DFT results

crystal, symmetry, case, method, remark, surface formation energy [J/m^2]
Ag2Nb3Se6Te (010), "Amm2, no. 38", t_film = 10.2 Å, r2SCAN, -, 0.8
B5AsP4, I-4, (301) surface, r2SCAN+rVV10, may be polar, 2.4
Li3Ni7P4 (40-1), "C2/m, no. 12", without spin polarization, r2SCAN, -, 1.4
CuRhTe2 (02-21), "P-3m1, no. 164", -, r2SCAN, -, 0.5
α-VTeO4, P21/c, (100) surface, r2SCAN+D4, -, 0.5
CdLiSb (110), "F-43m, no. 216", -, r2SCAN, -, 0.4
TiW (100), "P21/m, no. 11", "terminated by Ti over W, Ti and W", r2SCAN, -, 2.6
KO12Sr3Ta2Ti2 (101), "P4/mmm, no. 123", -, r2SCAN, -, 1.4
hafnon (HfO4Si), -, (110) slab, r2SCAN, -, 1.5
orthorhombic InLiSe2 (110), -, -, r2SCAN+rVV10, -, 0.6
MgRuSb (111), "F-43m, no. 216", -, r2SCAN, -, 1.0
In4Bi3, I-43d, (411) surface, r2SCAN, -, 0.3
Pt5AgP, P4/mmm, (111) surface, r2SCAN+rVV10, -, 1.8
C4HfNb5 (11-1), "C2/m, no. 12", -, r2SCAN, -, 2.6
CdCu2GeS2Se2 (010), "Pmn21, no. 31", -, r2SCAN, -, 0.2
MnO6Ti2Zn (10-14), "R3, no. 146", -, r2SCAN, -, 1.0